Calculated properties

| formula | space group | functional | magnitude of C_Q(Na) [MHz] | highest pure quadrupole resonance frequency of sodium [MHz] | principal component of the electric field gradient at the tellurium site [×10²¹ V/m²] | EFG asymmetry parameter η at the Te site | principal component of the electric field gradient at the fluorine site [×10²¹ V/m²] | EFG asymmetry parameter η at the F site |
|---|---|---|---|---|---|---|---|---|
| trigonal NaRbTeF6 | P312, No. 149 | r2SCAN | 1.21 | 0.606 | 1.71 | 0.00 | 8.65 | 0.04 |